According to r2SCAN+rVV10, InAlS2 (Cc) has a magnetization M of 0.00 μB per atom. At the r2SCAN+rVV10 level, Ce2AsTe3 (P-4m2) shows a magnetization M of 0.00 μB per atom.